Calculated properties

Calculations on cubic Y<sub>3</sub>Ni<sub>6</sub>Ga<sub>2</sub> (Im-3m) with r²SCAN yield an E above hull of 0.0 meV per atom, a cohesive energy per atom of 4.70 eV/atom, a N(E<sub>F</sub>) of 0.64 per eV per atom, an unrenormalised electronic heat capacity coefficient of 16.5 mJ/(mol K²) and a mass density of 7.27 g/cm^3.
With r²SCAN, we obtain for monoclinic Cu<sub>3</sub>Se<sub>4</sub> (C2/m) an E above hull of 78 meV per atom, a cohesive energy per atom of 3.21 eV/atom, a N(E<sub>F</sub>) of 0.53 per eV per atom, an unrenormalised electronic heat capacity coefficient of 8.75 mJ/(mol K²) and a mass density of 6.45 g/cm^3.
Calculations on monoclinic Sc<sub>2</sub>AlN (C2/c) with r²SCAN yield an E above hull of 116 meV per atom, a cohesive energy per atom of 5.35 eV/atom, a N(E<sub>F</sub>) of 0.33 per eV per atom, an unrenormalised electronic heat capacity coefficient of 3.16 mJ/(mol K²) and a mass density of 3.37 g/cm^3.
Calculations on tetragonal BaZn<sub>2</sub>Sn<sub>2</sub> (I4/mmm) with r²SCAN yield an E above hull of 30 meV per atom, a cohesive energy per atom of 2.74 eV/atom, a N(E<sub>F</sub>) of 0.28 per eV per atom, an unrenormalised electronic heat capacity coefficient of 3.35 mJ/(mol K²), a mass density of 6.59 g/cm^3 and a ΔE<sub>f</sub> with SOC of -0.437 eV/atom. When BaZn2Sn2 (CaBe2Ge2 type, P4/nmm) is measured, the density is 6.63 g/cm³ (measured density).
Calculations on orthorhombic Ca<sub>3</sub>Mg<sub>2</sub>Pt<sub>3</sub>In (Amm2) with r²SCAN yield an E above hull of 11 meV per atom, a cohesive energy per atom of 4.12 eV/atom, a N(E<sub>F</sub>) of 0.39 per eV per atom, an unrenormalised electronic heat capacity coefficient of 8.37 mJ/(mol K²), a mass density of 7.34 g/cm^3 and a ΔE<sub>f</sub> with SOC of -0.852 eV/atom.
Calculations on Ca5PtAu2 (Pbam) with r²SCAN yield an E above hull of 24 meV per atom, a cohesive energy per atom of 3.62 eV/atom, a N(E<sub>F</sub>) of 0.50 per eV per atom, an unrenormalised electronic heat capacity coefficient of 9.36 mJ/(mol K²), a mass density of 5.98 g/cm^3 and a ΔE<sub>f</sub> with SOC of -0.747 eV/atom.
With r²SCAN+U, we obtain for orthorhombic Ni<sub>2</sub>O(PO<sub>4</sub>) (Pnma) an E above hull of 47 meV per atom, a N(E<sub>F</sub>) of 0.19 per eV per atom, an unrenormalised electronic heat capacity coefficient of 3.60 mJ/(mol K²) and a mass density of 4.59 g/cm^3.
Calculations on tetragonal CaNi<sub>9</sub>Si<sub>2</sub> (I4<sub>1</sub>/amd) with r²SCAN yield an E above hull of 0.0 meV per atom, a cohesive energy per atom of 4.80 eV/atom, a N(E<sub>F</sub>) of 0.86 per eV per atom, an unrenormalised electronic heat capacity coefficient of 24.4 mJ/(mol K²) and a mass density of 7.22 g/cm^3.
Calculations on Sr2PtGa4Ge3 (P-4m2) with r²SCAN yield an E above hull of 87 meV per atom, a cohesive energy per atom of 3.72 eV/atom, a N(E<sub>F</sub>) of 0.26 per eV per atom, an unrenormalised electronic heat capacity coefficient of 6.1 mJ/(mol K²), a mass density of 6.81 g/cm^3 and a ΔE<sub>f</sub> with SOC of -0.485 eV/atom.
Calculations on rhombohedral Np<sub>2</sub>O<sub>4</sub>F (R-3m) with r²SCAN yield an E above hull of 86 meV per atom, a cohesive energy per atom of 6.47 eV/atom, a N(E<sub>F</sub>) of 0.79 per eV per atom, an unrenormalised electronic heat capacity coefficient of 13.02 mJ/(mol K²), a mass density of 9.81 g/cm^3 and a ΔE<sub>f</sub> with SOC of -3.491 eV/atom.
With r²SCAN, we obtain for L21 LaAu<sub>2</sub>In an E above hull of 21 meV per atom, a cohesive energy per atom of 4.06 eV/atom, a N(E<sub>F</sub>) of 0.44 per eV per atom, an unrenormalised electronic heat capacity coefficient of 4.16 mJ/(mol K²), a mass density of 11.52 g/cm^3 and a ΔE<sub>f</sub> with SOC of -0.761 eV/atom.
With r²SCAN, we obtain for Sr8Pd2In (C2/m) an E above hull of 91 meV per atom, a cohesive energy per atom of 2.57 eV/atom, a N(E<sub>F</sub>) of 0.80 per eV per atom, an unrenormalised electronic heat capacity coefficient of 20.7 mJ/(mol K²) and a mass density of 4.01 g/cm^3.
With r²SCAN, we obtain for monoclinic PtCu<sub>5</sub> (C2/m) an E above hull of 10 meV per atom, a cohesive energy per atom of 4.29 eV/atom, a N(E<sub>F</sub>) of 0.30 per eV per atom, an unrenormalised electronic heat capacity coefficient of 4.26 mJ/(mol K²), a mass density of 11.65 g/cm^3 and a ΔE<sub>f</sub> with SOC of -0.094 eV/atom.
With r²SCAN, we obtain for C14 PrMn<sub>2</sub> an E above hull of 38 meV per atom, a N(E<sub>F</sub>) of 0.63 per eV per atom, an unrenormalised electronic heat capacity coefficient of 4.50 mJ/(mol K²), a mass density of 6.37 g/cm^3 and a μ<sub>net</sub> without 4f moments of 0.09 μB per formula unit.
With r²SCAN, we obtain for hexagonal BaRh<sub>3</sub>Si<sub>2</sub> (P6/mmm) an E above hull of 20 meV per atom, a cohesive energy per atom of 5.47 eV/atom, a N(E<sub>F</sub>) of 0.25 per eV per atom, an unrenormalised electronic heat capacity coefficient of 3.54 mJ/(mol K²) and a mass density of 8.01 g/cm^3.
With r²SCAN, we obtain for orthorhombic MoNi<sub>6</sub>Pt (Fmmm) an E above hull of 91 meV per atom, a cohesive energy per atom of 4.91 eV/atom, a N(E<sub>F</sub>) of 0.85 per eV per atom, an unrenormalised electronic heat capacity coefficient of 16.00 mJ/(mol K²), a mass density of 11.44 g/cm^3 and a ΔE<sub>f</sub> with SOC of -0.007 eV/atom.